Task: estimate the BLYP result for a Zr6N5O(010) slab [C2/m] (t_film = 4.8 Å).
Answer: calculated band gap 0.00 eV

Task: estimate the vdW-DF-cx result for cubic Hf3N4 [I-43d].
Answer: calculated band gap 0.91 eV
As measured, it has a band gap of 1.8 eV (cubic (c-Hf3N4)).

Q: What does HSE06 hybrid DFT give for MgLi2Br4 [Cmmm] (shear strain of +1.5% between the [100] and [001] directions)?
A: The calculated band gap is 5.82 eV.

Task: estimate the HSE06 hybrid DFT result for Ag2SrRb2H6 [R-3m].
Answer: calculated band gap 2.83 eV